With r2SCAN+rVV10, we obtain for Ag2Nb2S5 (Pnma) a unit cell volume (36 atoms) of 723.6 Å³.

Calculations on Sr2MgV2O8 (No. 166) with PET-OMat-S (machine-learned potential) yield a cell volume V (hexagonal axes) of 546.4 Å³, a number of formula units Z of 3 and a volume per atom of 14.01 Å³.

With EAM (force field), we obtain for Al (aluminum) (No. 229) a cell volume (2 atoms) of 33.87 Å³.

With PBE, we obtain for W2NiB2 (No. 71) a unit cell volume of 104.2 Å³, a number of formula units Z of 2 and a volume per atom of 10.42 Å³.